Simulation summary

According to DFT-r2SCAN, tetragonal RuIn3 in P4_2/mnm (+2.4% shear strain between [001] and [110]) has a lowest optical phonon at the zone centre (negative if imaginary) of 48.10 cm⁻¹.